Sn14Al27AgTe14 (space group No. 1), gap: own, wavelength: 1310, thickness: 500 / r2SCAN with independent particles and HSEsol's gap, where absorption reaches 1 per μm (remark: by direct transitions alone, 0.11 eV above the indirect gap) / threshold energy hν for an absorption coefficient of 1 per micron: 0.89 eV